[MACE-MPA-0 (machine-learned potential)] cubic MnPd7 in Fm-3m (remark: not the ground state): conventional cell volume = 494.8 Å³, number of formula units Z = 4
[GFN1-xTB (tight binding)] monoclinic Ga6AlP2As5 in Cm: conventional cell volume = 650.4 Å³, number of atoms in the cell = 28, volume per atom = 23.23 Å³
[r²SCAN] orthorhombic BaAlNpN3 in Cmcm: conventional cell volume (24 atoms) = 414.2 Å³
[GGA-PBE] SnSiO4 in F-43m: conventional cell volume = 547.2 Å³, number of formula units Z = 4
[rev-vdW-DF2] cubic Laves phase LuAl2 in Fd-3m: conventional cell volume = 456.7 Å³, number of formula units Z = 8, volume per atom = 19.03 Å³
[GGA-PBEsol] 4H-Ge: conventional cell volume = 182.5 Å³, number of atoms in the cell = 8
[r2SCAN+rVV10] rhombohedral K3Er3NpS8 in R-3m: conventional cell volume (hexagonal axes) = 1200 Å³, number of formula units Z = 3
[r²SCAN] rhombohedral Al4C2Si in R3m: conventional cell volume (hexagonal axes, 21 atoms) = 289.7 Å³, volume per atom = 13.79 Å³